Computed values

r2SCAN with spin–orbit coupling gives BaCuTeF (space group No. 129) (remark: The undoped crystal's own electrons and holes change the coefficient by 10 μV/K or more up to 10¹⁸ per cm³ at 900 K, and the second set's often at heavier doping and lower temperature too. Those values hang on the gap, and on giving electrons and holes the same relaxation time. r2SCAN usually makes a gap too narrow. HSE06 gives these bands a gap of 1.72 eV) a undoped Seebeck coefficient (a, 600 K) of -336 μV/K, a undoped Seebeck coefficient (a, 900 K) of -265 μV/K, a undoped Seebeck coefficient (c, 600 K) of -1005 μV/K and a undoped Seebeck coefficient (c, 900 K) of -693 μV/K.

OFR2 predicts that delafossite AgAlO2 (space group No. 166) (+0.8% biaxial strain in the (0001) plane) has an energy relative to the unstrained cell of 1.472 meV/atom and a mean in-plane stress, positive in tension of 2.861 GPa.